Calculated properties

Q: What does r²SCAN+rVV10 shifted to the HSE06 gap give for Sr₂SiTe₂S₂ in P2₁/m, No. 11?
A: The theoretical onset above band gap is 1.12 eV, the onset of direct absorption at 10 per μm is 3.03 eV, the direct absorption at 589 nm is 0.00 per μm and the efficiency of an ideal solar cell 0.5 μm thick by direct absorption is 5.5 %.

Task: estimate the r²SCAN+rVV10 shifted to the HSE06 gap result for CoSeCl in P3m1, No. 156.
Answer: theoretical onset above band gap 0.51 eV, onset of direct absorption at 10 per μm 2.97 eV, direct absorption at 589 nm 0.00 per μm and efficiency of an ideal solar cell 0.5 μm thick by direct absorption 4.5 %

Task: estimate the r²SCAN+rVV10 shifted to the HSE06 gap result for LiTlS in P4/nmm.
Answer: theoretical onset above band gap 0.65 eV, onset of direct absorption at 10 per μm 3.15 eV, direct absorption at 589 nm 0.79 per μm and efficiency of an ideal solar cell 0.5 μm thick by direct absorption 12.2 %

Task: estimate the r²SCAN+rVV10 shifted to the HSE06 gap result for ZrS₂Cl₂ in C2/m, No. 12.
Answer: theoretical onset above band gap 0.71 eV, onset of direct absorption at 10 per μm 4.15 eV, direct absorption at 589 nm 0.00 per μm and efficiency of an ideal solar cell 0.5 μm thick by direct absorption 7.1 %

Task: estimate the r²SCAN+rVV10 shifted to the HSE06 gap result for Tl₃PaPo₄ in Cmmm, No. 65.
Answer: theoretical onset above band gap 0.47 eV, onset of direct absorption at 10 per μm 1.74 eV, direct absorption at 589 nm 17 per μm and efficiency of an ideal solar cell 0.5 μm thick by direct absorption 12.1 %

Q: What does r²SCAN shifted to the HSE06 gap with spin–orbit coupling give for PtK₂C₂ in P3̄m1, No. 164?
A: The theoretical onset above band gap is 0.04 eV and the efficiency of an ideal solar cell 0.5 μm thick by direct absorption is 32.3 %.

Q: What does r²SCAN+rVV10 shifted to the HSE06 gap give for NaYTe2 in R-3m?
A: The theoretical onset above band gap is 1.13 eV, the onset of direct absorption at 10 per μm is 3.10 eV, the direct absorption at 589 nm is 0.00 per μm and the efficiency of an ideal solar cell 0.5 μm thick by direct absorption is 2.7 %.

Q: What does r²SCAN+rVV10 shifted to the HSE06 gap give for C₁₈H₁₁BF₂N₂O₂ in P2₁, No. 4?
A: The theoretical onset above band gap is 0.03 eV, the onset of direct absorption at 10 per μm is 2.45 eV, the direct absorption at 589 nm is 0.00 per μm and the efficiency of an ideal solar cell 0.5 μm thick by direct absorption is 13.7 %.

Task: estimate the r²SCAN+rVV10 shifted to the HSE06 gap result for TlK₂AsBr₆ in R3, No. 146.
Answer: theoretical onset above band gap 0.03 eV, onset of direct absorption at 10 per μm 2.82 eV, direct absorption at 589 nm 0.00 per μm and efficiency of an ideal solar cell 0.5 μm thick by direct absorption 17.3 %

Q: What does r²SCAN+rVV10 shifted to the HSE06 gap give for CrSeS in P-3m1?
A: The theoretical onset above band gap is 0.18 eV, the onset of direct absorption at 10 per μm is 0.82 eV, the direct absorption at 589 nm is 25 per μm and the efficiency of an ideal solar cell 0.5 μm thick by direct absorption is 16.5 %.

Q: What does r²SCAN shifted to the HSE06 gap give for CaGeIrO₆ in P3̄1c, No. 163?
A: The theoretical onset above band gap is 0.18 eV, the onset of direct absorption at 10 per μm is 2.14 eV, the direct absorption at 589 nm is 5.5 per μm and the efficiency of an ideal solar cell 0.5 μm thick by direct absorption is 22.2 %.

Task: estimate the r²SCAN shifted to the HSE06 gap result for Pd₂RbF₅ in Imma, No. 74.
Answer: theoretical onset above band gap 0.17 eV, onset of direct absorption at 10 per μm 3.89 eV, direct absorption at 589 nm 0.00 per μm and efficiency of an ideal solar cell 0.5 μm thick by direct absorption 7.0 %

Q: What does r²SCAN+rVV10 shifted to the HSE06 gap give for Rh2Se2BrCl in Cm?
A: The theoretical onset above band gap is 0.23 eV, the onset of direct absorption at 10 per μm is 2.43 eV, the direct absorption at 589 nm is 3.1 per μm and the efficiency of an ideal solar cell 0.5 μm thick by direct absorption is 21.1 %.

Q: What does r²SCAN+rVV10 shifted to the HSE06 gap give for LaKTe₄ in P4/nbm, No. 125?
A: The theoretical onset above band gap is 0.94 eV, the onset of direct absorption at 10 per μm is 2.13 eV, the direct absorption at 589 nm is 5.6 per μm and the efficiency of an ideal solar cell 0.5 μm thick by direct absorption is 10.4 %.

Q: What does r²SCAN shifted to the HSE06 gap give for Ir₂HgO₆ in C2/m, No. 12?
A: The theoretical onset above band gap is 0.03 eV, the onset of direct absorption at 10 per μm is 1.03 eV, the direct absorption at 589 nm is 76 per μm and the efficiency of an ideal solar cell 0.5 μm thick by direct absorption is 29.8 %.

Q: What does r²SCAN shifted to the HSE06 gap give for Cs2Tl3AgF12 in R-3m?
A: The theoretical onset above band gap is 0.45 eV, the onset of direct absorption at 10 per μm is 5.81 eV, the direct absorption at 589 nm is 0.00 per μm and the efficiency of an ideal solar cell 0.5 μm thick by direct absorption is 5.6 %.

Q: What does r²SCAN shifted to the HSE06 gap give for Li3GaAs2 in Ibam?
A: The theoretical onset above band gap is 1.39 eV, the onset of direct absorption at 10 per μm is 2.37 eV, the direct absorption at 589 nm is 1.3 per μm and the efficiency of an ideal solar cell 0.5 μm thick by direct absorption is 5.8 %.

Task: estimate the r²SCAN+rVV10 shifted to the HSE06 gap result for SnPb₅S₆ in C2/m, No. 12.
Answer: theoretical onset above band gap 0.10 eV, onset of direct absorption at 10 per μm 1.73 eV, direct absorption at 589 nm 21 per μm and efficiency of an ideal solar cell 0.5 μm thick by direct absorption 14.3 %

Q: What does r²SCAN shifted to the HSE06 gap give for Y₂HoSmN₄ in P2/m, No. 10 (remark: 4f levels left out)?
A: The theoretical onset above band gap is 0.27 eV, the onset of direct absorption at 10 per μm is 1.38 eV, the direct absorption at 589 nm is 20 per μm and the efficiency of an ideal solar cell 0.5 μm thick by direct absorption is 24.6 %.

Q: What does r²SCAN+rVV10 shifted to the HSE06 gap give for BiBaBSe₄ in P2₁/m, No. 11?
A: The theoretical onset above band gap is 0.39 eV, the onset of direct absorption at 10 per μm is 2.46 eV, the direct absorption at 589 nm is 0.53 per μm and the efficiency of an ideal solar cell 0.5 μm thick by direct absorption is 17.2 %.

Q: What does r²SCAN+rVV10 shifted to the HSE06 gap give for Pa₂TlNa₃Te₆ in C2/m, No. 12?
A: The theoretical onset above band gap is 0.53 eV, the onset of direct absorption at 10 per μm is 2.73 eV, the direct absorption at 589 nm is 2.5 per μm and the efficiency of an ideal solar cell 0.5 μm thick by direct absorption is 18.3 %.

Q: What does r²SCAN+U shifted to the HSE06 gap give for V₄O₇F₅ in P1, No. 1?
A: The theoretical onset above band gap is 0.00 eV, the onset of direct absorption at 10 per μm is 2.74 eV, the direct absorption at 589 nm is 0.00 per μm and the efficiency of an ideal solar cell 0.5 μm thick by direct absorption is 8.7 %.

Q: What does r²SCAN shifted to the HSE06 gap give for HfSm₂S₅ in Pnma, No. 62 (remark: 4f levels left out)?
A: The theoretical onset above band gap is 0.61 eV, the onset of direct absorption at 10 per μm is 3.22 eV, the direct absorption at 589 nm is 0.17 per μm and the efficiency of an ideal solar cell 0.5 μm thick by direct absorption is 11.5 %.

Q: What does r²SCAN shifted to the HSE06 gap give for AmLa₂O₅ in C2/c, No. 15?
A: The theoretical onset above band gap is 0.27 eV, the onset of direct absorption at 10 per μm is 5.07 eV, the direct absorption at 589 nm is 0.00 per μm and the efficiency of an ideal solar cell 0.5 μm thick by direct absorption is 6.1 %.